Within r2SCAN+rVV10, the (100) surface of Rb2HOCl (P21/m) (12.5 Å film) is found to have a computed Eg of 3.70 eV. Within HSE06 hybrid DFT, scheelite-type zirconium germanate is found to have a computed Eg of 5.83 eV. Within TPSSh, AlH2Br (C2/m) is found to have a computed Eg of 5.56 eV. Within HSE06 hybrid DFT, the (100) surface plane of ZrNb2C2 (Immm) (4.8 Å thin film) is found to have a computed Eg of 0.00 eV. Within r2SCAN+U, Sm2Cu(SO4)2(TeO3)2 (P-1) (remark: 4f levels left out) is found to have a computed Eg of 2.71 eV. Within HSE06 hybrid DFT, PbGaSbO6 (P-31c) is found to have a computed Eg of 1.47 eV. Y3Au3Bi4 (P3m1) was studied in HSE06 hybrid DFT, where its computed Eg equals 0.00 eV. CdSn3O7 (P-1) was studied in HSE06 hybrid DFT, where its computed Eg equals 2.55 eV. Within HSE06 hybrid DFT, K2Cu2Cl7 (P-1) is found to have a computed Eg of 0.83 eV. Within r2SCAN+D4, LaBrI2 (Cmcm) (-1.5% biaxial strain in the (010) plane) is found to have a computed Eg of 2.63 eV. U2PuO6 (Immm) was studied in HSE06 hybrid DFT, where its computed Eg equals 0.90 eV. Within rev-vdW-DF2, MgZn3Si4As8 (P1) is found to have a computed Eg of 1.03 eV.